First-principles data

Q: What does HSE06 give for C₂₀H₁₄N₂O₈ (P1̄, no. 2)?
A: The theoretical minimum direct energy gap is 2.29 eV and the theoretical electronic band gap Eg with SOC included is 2.29 eV.

Task: estimate the r²SCAN result for Zr5CuZn4 (P4/mmm).
Answer: theoretical Eg 0.00 eV